YTi₂As₃ [I4/mmm]
functional: DFT (PBEsol)
E_form: -1.00 eV/atom

CuTa2F12 [P-1]
functional: r2SCAN+U+rVV10
Cu 3d orbital occupancy per atom: 9.1
mean energy of the filled copper 3d states measured from the valence band edge: -2.58 eV
Ta 5d orbital occupancy per atom: 2.0
mean energy of the filled tantalum 5d states measured from the valence band edge: -4.09 eV
F 2p orbital occupancy per atom: 5.5
mean energy of the filled fluorine 2p states measured from the valence band edge: -2.73 eV

Nb3Te4 [P63/m], Nb 3d core level, reference: niobium, in space group 229
functional: DFT (r2SCAN)
core-electron binding energy (CEBE) measured from the Fermi level: 203.24 eV
core-level shift (CLS): 0.94 eV
initial-state contribution to the binding energy shift: 1.08 eV
final-state screening contribution to the chemical shift: -0.15 eV

a-Ti₀.₄₈La₀.₃₂Nb₀.₂Ox
functional: DFT (r2SCAN)
remark: a learned potential made the glass
total dielectric constant (electronic + ionic): 24.719

ZnZr2Sn [I4/mmm]
functional: DFT-LDA
electronic density of states near the Fermi level (within about 0.2 eV): 0.625 states/eV per atom
mean magnitude of the group velocity on the Fermi surface: 4.453 10⁵ m/s

Y₂Au₃InAl₄ [P4̄m2]
functional: DFT (r2SCAN)
V/N: 20.0 Å³/atom

ScMgCu₂ [P4/mmm]
functional: DFT (r2SCAN)
average Sc Bader charge: 1.50 e
average Mg Bader charge: 1.53 e
average Cu Bader charge: -1.51 e

PuV4O12 [Pbcn]
functional: DFT (r2SCAN)
remark: the magnetic order is undecided
net magnetization: 0.24 μB/atom

FeCo₂Pd₆ [C2/m]
functional: DFT (r2SCAN)
elastic stiffness constant C46: 6.9 GPa

Mn₇S₃Te₄ [Imm2], on the lattice of Zn7S3Te4
functional: HISS
net magnetization: 2.50 μB/atom

CaMgAu₄Zn₂ [R3̄m]
functional: DFT (r2SCAN)
Drude plasma energy ħΩ_p: 6.50 eV
root-mean-square Fermi velocity: 9.96 ×10⁵ m/s
electrical resistivity times electron MFP: 12.1 ×10⁻¹⁶ Ω m²
minimum plasma energy ħω_p: 4.79 eV
largest principal plasma frequency: 7.20 eV
ρλ product along the best axis: 10.1 ×10⁻¹⁶ Ω m²

C₇H₁₂N₂O₂ [P1̄]
functional: r2SCAN+rVV10
ratio of bulk to shear moduli (K/G): 1.98
longitudinal elastic wave velocity (v_l): 4.47 km/s
transverse speed of sound: 2.45 km/s
average elastic wave velocity v_m: 2.74 km/s
Debye temperature T_D: 409 K
minimum lattice thermal conductivity: 1.3 W m-1 K-1

TlSiTe₃ [C2/m]
functional: r2SCAN+rVV10
density: 6.323 g/cm³
mean nearest-neighbour (NN) spacing: 2.589 Å
lattice parameter a: 7.171 Å
lattice parameter b: 12.40 Å
c: 7.664 Å
β angle of the conventional unit cell: 108.4 °

Na₂MgZrS₄ [P2/m]
functional: DFT (r2SCAN)
m_e*: 0.66 m0

Pb6CdTe7 [I4/mmm]
functional: DFT (r2SCAN)
lattice parameter a: 4.595 Å
c: 45.11 Å
density: 7.842 g/cm³
mean nearest-neighbour (NN) spacing: 3.161 Å

YIrSi [Pnma]
functional: DFT (r2SCAN)
shear modulus of elasticity: 80.0 GPa
modulus of elasticity: 204 GPa
negative ratio of transverse to axial strain: 0.28
density: 9.56 g/cm³
K: 151 GPa
elastic anisotropy (universal index): 0.71